First-principles data

Formula & Method & Remark & Result \\
\hline
L21 Co2FeAl(111)/hexagonal InGaO3(0001) & r2SCAN+rVV10 with HSE06 band edges & this method failed a lab check: a barrier's change between two metals on one substrate & n-SBH -0.10 eV; p-SBH 3.40 eV \\
hexagonal Zr3Al3C5(0001)/hexagonal BN(0001) & r2SCAN+rVV10 with HSE06 band edges & this method failed a lab check: a barrier's change between two metals on one substrate & n-SBH 2.94 eV; p-SBH 2.58 eV \\
Ru2B3 on Si(110) & r2SCAN with HSE06 band edges & this method failed its lab check & n-SBH 0.28 eV; p-SBH 0.84 eV \\
SrSi on Si(111), with segregated Sn & r2SCAN with HSE06 band edges & this method failed its lab check & n-SBH 0.71 eV; p-SBH 0.41 eV \\
rock-salt HoAs(100)/tetragonal Tb2O2Te(103) & r2SCAN+rVV10 with HSE06 band edges & this method failed a lab check: a barrier's change between two metals on one substrate; 4f levels left out & n-SBH 0.84 eV; p-SBH 0.93 eV \\
Pm-3n Nb3Sn(110) on Ia-3 Dy2O3(110) & r2SCAN+rVV10 with HSE06 band edges & this method failed a lab check: a barrier's change between two metals on one substrate; 4f levels left out & n-SBH 1.31 eV; p-SBH 4.18 eV \\
Pt3Sn contact on 4H-SiC(000-1) & r2SCAN with HSE06 band edges & this method failed its lab check & n-SBH 0.92 eV; p-SBH 2.22 eV \\
delafossite PtCoO2(0001)/rhombohedral Al2O3(0001) & r2SCAN+rVV10 with HSE06 band edges & this method failed a lab check: a barrier's change between two metals on one substrate & n-SBH 3.27 eV; p-SBH 4.92 eV \\
Rh(111) on fluorite-type CeO2(111) & r2SCAN+rVV10 with HSE06 band edges & - & n-SBH 0.92 eV \\
HfW2 on Si(111) & r2SCAN with HSE06 band edges & this method failed its lab check & n-SBH 0.38 eV; p-SBH 0.74 eV \\
GaN–La0.9Ti0.1O1.55 interface & r2SCAN with hybrid band edges & a learned potential made the glass; this method failed a lab check: barrier for electrons & conduction-edge offset (insulator minus the semiconductor) 1.851 eV \\
cubic ScSe(100)/antifluorite K2S(110), fit 2 & r2SCAN+rVV10 with HSE06 band edges & this method failed a lab check: a barrier's change between two metals on one substrate & n-SBH 0.234 eV; p-SBH 3.12 eV \\